DFT results

Ba3ZrHf2O9 in P-3m1, no. 164 was studied in MACE-MPA-0 (machine-learned potential), where its unit cell volume (15 atoms) equals 225.8 Å³.
atokite (Pd3Sn) was studied in r²SCAN+rVV10, where its volume of the unit cell equals 63.20 Å³ and its number of atoms in the cell equals 4.
CdHgZn2S4 in I-4 was studied in PET-OMAD-S (machine-learned potential), where its unit cell volume equals 350.1 Å³ and its number of atoms in the cell equals 16.
NaCaTmS3 in Imm2, no. 44 was studied in r²SCAN+rVV10, where its cell volume V (Z = 2) equals 260.4 Å³ and its volume per atom equals 21.70 Å³.
Within PET-OMAD-S (machine-learned potential), InN in P63/mmc is found to have a unit cell volume (Z = 2) of 51.89 Å³ and a volume per atom of 12.97 Å³.
SmBiW2O9 in Pnma, no. 62 was studied in PBE+U, where its cell volume equals 759.2 Å³ and its number of formula units Z equals 4.
HfZrSe4 in P2_1/c, no. 14 was studied in PET-MAD-S 1.6 (machine-learned potential), where its unit-cell volume equals 304.4 Å³, its number of atoms in the cell equals 12 and its volume per atom equals 25.37 Å³.
Within MACE-MPA-0 (machine-learned potential), Ta2VC2Si in I4mm, no. 107 is found to have a unit cell volume of 156.1 Å³ and a number of formula units Z of 2.
Within r²SCAN, Y2Zr2Rh3 in R-3m, no. 166 is found to have a unit cell volume (hexagonal axes) of 448.1 Å³, a number of atoms in the cell of 21 and a volume per atom of 21.34 Å³.
Within GGA-PBEsol, ZrTiSe4 in P2_1/m, no. 11 is found to have a unit cell volume of 253.7 Å³ and a number of formula units Z of 2.
Within WC, ZrAu2 in I4/mmm, no. 139 is found to have a unit cell volume of 109.9 Å³ and a number of atoms in the cell of 6.
In4AlP3As2 in R3m was studied in PET-OMat-S (machine-learned potential), where its volume of the unit cell (hexagonal axes) equals 793.3 Å³ and its number of formula units Z equals 3.
CaZn2As2 in P-3m1, no. 164 was studied in GGA-PBE, where its volume of the conventional unit cell equals 107.2 Å³ and its number of atoms in the cell equals 5.
Li2SrTa2O7 in Cmcm, no. 63 was studied in r²SCAN, where its cell volume equals 564.0 Å³ and its number of formula units Z equals 4.
Within vdW-DF-cx, TlSbO2 in C2/c, no. 15 is found to have a cell volume of 319.8 Å³, a number of formula units Z of 4 and a volume per atom of 19.99 Å³.
Ir3Te2Se4 in C2/m, no. 12 was studied in r²SCAN, where its cell volume equals 374.8 Å³ and its number of atoms in the cell equals 18.